We ran r²SCAN+rVV10 on Hf₅Te₄(110) with an iridium oxide (100) overlayer and found that its interfacial work of separation is 2.49 J m-2, its minimum atom–atom distance between film and substrate is 1.95 angstrom and its ΔΦ (film relative to the substrate) is 2.67 eV.
When substitutional O on the N site (ON) in Sr₂BN₂F (space group Pnma) (4c site (0.32, 0.25, 0.73), most favorable growth conditions for this defect) is calculated with r²SCAN with HSE06 band edges (remark: further charges may be stable), the defect formation energy at mid-gap is 0.22 eV.